When LaMgRu (P6̄2m) is calculated with r²SCAN, the hull distance is 80 meV/atom, the cohesive energy of the solid is 4.14 eV atom⁻¹, the total DOS at the Fermi energy is 0.68 per eV per atom, the Sommerfeld parameter γ from the bare DOS at EF is 4.77 mJ/(mol K²) and the crystal density is 6.65 g/cm3.
When Au₂IrSn₆ (Immm) is calculated with r²SCAN, the hull distance is 45 meV/atom, the cohesive energy of the solid is 3.84 eV atom⁻¹, the total DOS at the Fermi energy is 0.44 per eV per atom, the Sommerfeld parameter γ from the bare DOS at EF is 9.27 mJ/(mol K²), the crystal density is 10.04 g/cm3 and the E_form (SOC) is -0.124 eV atom⁻¹.